First-principles data

| crystal | space group | system | functional | r2SCAN frequency of the lowest optical mode at Γ (negative values denote imaginary frequencies) [cm⁻¹] | r2SCAN frequency of the highest-lying Γ phonon before the LO-TO correction [cm⁻¹] | minimum r2SCAN phonon frequency at cell-doubling zone-boundary points (negative if imaginary) [cm⁻¹] | frequency of the leading phonon instability in r²SCAN (negative, 0 if no mode is unstable) [cm⁻¹] | ω_max (r2SCAN) [cm⁻¹] | average phonon frequency (r2SCAN) [cm⁻¹] |
|---|---|---|---|---|---|---|---|---|---|
| La₃MgO | Pm3̄m, no. 221 | - | r²SCAN, harmonic | 73 | 319 | 32 | 0 | 333 | 148 |
| Ca₂Cd₁₅Al₂Si₆O₃₂ | P1̄, no. 2 | - | r²SCAN, harmonic | 41 | 934 | 33 | 0 | 967 | 369 |
| Zr₃Tc | Immm, no. 71 | - | r²SCAN, harmonic | 90 | 204 | 58 | 0 | 216 | 146 |
| In₂Te | P3̄m1, no. 164 | - | r²SCAN+rVV10, harmonic | 73 | 116 | 26 | 0 | 121 | 77 |
| Ag₂CdGeS₄ | I4̄, no. 82 | element: Ge | r²SCAN+rVV10, harmonic | 18 | 373 | 25 | 0 | 396 | 183 |